Computed values

- Ni2InSb3 (P1): r2SCAN+rVV10 atomic volume 23 Å³ per atom
- ZnSnAsP (I2₁2₁2₁), temp. 300 K: r2SCAN third- to second-order force ratio F_3/F_2 in percent at classical thermal displacements 17, percentage of the inverse lifetime of heat-carrying phonons due to four-phonon collisions 11, coherence contribution to lattice thermal conductivity in percent 0.00
- Dy₂Ni₂Sn (P4/mbm): r2SCAN avg. Bader vol. (Dy) 16.5 Å3, avg. Bader vol. (Ni) 18.3 Å3, avg. Bader vol. (Sn) 27.6 Å3
- CdIn₄P₄Se (R3m): r2SCAN + spin-orbit coupling (remark: The undoped crystal's own electrons and holes change the coefficient by 10 μV/K or more up to 10¹⁸ per cm³ at 900 K, and the second set's often at heavier doping and lower temperature too. Those values hang on the gap, and on giving electrons and holes the same relaxation time. r2SCAN usually makes a gap too narrow. HSE06 gives these bands a gap of 1.24 eV) intrinsic electron or hole concentration at 600 K 2.1e+15 cm⁻³, intrinsic electron or hole concentration at 900 K 7.4e+16 cm⁻³
- Ag₂Au₆Ga (Immm): r2SCAN theoretical energy gap including spin-orbit interaction 0.00 eV
- LaScO₂S (Cmcm): PBEsol ΔH_f -3.1 eV per atom
- Ru3Al2B2 (Cmmm), (111) surface, ending in B over Ru: r2SCAN displacement of surface boron atoms away from the middle of the slab -0.10 Å
- La9Co2In3 (P-3m1): r2SCAN ΔH_f -0.3 eV per atom
- fluorite-type PtSn2 (Fm-3m), Pt 4f core level, reference: platinum, in space group 225: r2SCAN BE relative to E_F 72.26 eV, core-level shift 1.19 eV, initial-state core-level shift 0.56 eV, core-hole screening contribution to the binding energy shift 0.62 eV
- Bi₂Ge₃O₉ (P6₃/m), Zn substituting for Bi: the study of a defect (r2SCAN, along one configuration coordinate) defect emission linewidth (FWHM) at T = 300 K 0.78 eV, defect electron-phonon coupling strength (Huang-Rhys S) 30.9
- CoPd₆Au (P4/mmm): r2SCAN + spin-orbit coupling magnetic anisotropy constant K 1.13 MJ/m³, magnetic anisotropy energy (MAE) 0.84 meV per magnetic atom, magnetic anisotropy field H_K 7.4 T, magnetic hardness parameter √(K/(μ₀M_s²)) 3.11, upper bound on (BH)_max 29 kJ/m³, spin magnetization 0.38 T
- AgZnBi (C2/m): r2SCAN+rVV10 minimum Zn–Zn interatomic distance 2.66 Å, first-neighbor distance r(Ag–Zn) 2.69 Å, first-neighbor distance r(Zn–Bi) 2.88 Å
- Ca₂InGaTe₅ (Cmc2₁): r2SCAN+rVV10 hull distance 68 meV per atom, atomisation energy per atom 3.53 eV per atom, volumetric mass density 5.42 g/cc, formation enthalpy with spin-orbit coupling -1.005 eV per atom
- V₃Mo₂Au (P4/mmm): r2SCAN + spin-orbit coupling m_orb(Mo) for M ∥ c -0.006 μ_B, m_orb(Au) for M ∥ c 0.008 μ_B, orbital magnetic moment of molybdenum with spins along the a axis -0.007 μ_B, orbital magnetic moment of gold with spins along the a axis 0.012 μ_B
- CsCl-type LuCd: r2SCAN plasma frequency ω_p 5.1 eV, rms electron speed at E_F 0.64 ×10⁶ m/s, D(E_F) including both spins 0.59 per eV per atom, electron-phonon coupling strength 0.29, λ_tr 0.35, phonon energy at which the cumulative transport electron-phonon coupling reaches half its total 12 meV
- ZrCoSi (Pnma): HSE06 theoretical band gap 0.0 eV